Simulation summary

tetragonal Zr2TiBi intermetallic in #123 by r2SCAN => interband contribution to ε_2 at 0.5 eV 44, interband contribution to ε_2 at 0.75 eV 28, interband contribution to ε_2 at 1 eV 25, interband contribution to ε_2 at 1.25 eV 27, interband contribution to ε_2 at 1.5 eV 27, interband contribution to ε_2 at 2 eV 22
monoclinic La5Ni2Au5 intermetallic in #12 by r2SCAN => interband contribution to ε_2 at 3 eV 7.7, interband contribution to ε_2 at 5 eV 6.4
tetragonal titanium vanadium hydride (Ti4VH10) in #87 by r2SCAN => interband contribution to ε_2 at 3 eV 10, interband contribution to ε_2 at 5 eV 4.1
cubic TaMoMn4 intermetallic in #216 by r2SCAN => interband contribution to ε_2 at 3 eV 23, interband contribution to ε_2 at 5 eV 12